DFT results

r²SCAN predicts that LuOs in Pm-3m has a unit cell volume (2 atoms) of 36.62 Å³. r2SCAN+rVV10 predicts that Rb$_2$AgCl$_3$ in Pnma has a cell volume (24 atoms) of 710.9 Å³. r²SCAN gives Sr$_5$AgZn$_4$ in P4/mmm a cell volume (Z = 1) of 293.8 Å³ and a volume per atom of 29.38 Å³. r²SCAN gives Zn4In8Se15S in P1 a conventional cell volume (28 atoms) of 763.6 Å³. SevenNet-0 (machine-learned potential) gives Sc$_5$Rh$_4$Cu in P4/mmm a volume of the conventional unit cell (Z = 1) of 170.5 Å³. r²SCAN predicts that Ga$_3$AlO$_6$ in Cm has a unit cell volume of 204.0 Å³ and a number of formula units Z of 2. optB88-vdW predicts that Cs$_2$B$_2$ZrO$_6$ in R-3m (remark: doubtful: it relaxed to a cell whose proportions differ from the given one's by over 8%) has a cell volume (hexagonal axes) of 509.7 Å³ and a number of formula units Z of 3. r²SCAN predicts that TiMnSb in P4/nmm has a unit cell volume (Z = 2) of 110.8 Å³ and a volume per atom of 18.46 Å³. r²SCAN predicts that CuMn$_3$Cr$_4$O$_{12}$ in Imm2 has a unit-cell volume of 390.4 Å³ and a number of formula units Z of 2. r²SCAN predicts that Hf$_2$AuGa$_3$ in Cm has a conventional cell volume (Z = 2) of 209.6 Å³ and a volume per atom of 17.47 Å³. GGA-PBE gives CdZnSeTe in Pmm2 a unit cell volume of 118.4 Å³, a number of atoms in the cell of 4 and a volume per atom of 29.60 Å³. GGA-PBE gives W$_2$NbCN$_2$ in P3m1 a unit cell volume (6 atoms) of 63.78 Å³. r²SCAN gives HfSnTi$_2$O$_8$ in P2 a volume of the unit cell of 151.8 Å³, a number of formula units Z of 1 and a volume per atom of 12.65 Å³. GGA-PBEsol gives Ge5SiC4 in Imm2 a conventional cell volume of 273.2 Å³ and a number of formula units Z of 2. PET-MAD-S 1.6+D3(BJ) (machine-learned potential) predicts that CdHg$_2$Zn$_3$Te$_6$ in P3m1 has a cell volume (12 atoms) of 375.2 Å³. r²SCAN gives LiEu$_2$N in R-3m a volume of the conventional unit cell (hexagonal axes, 12 atoms) of 303.6 Å³.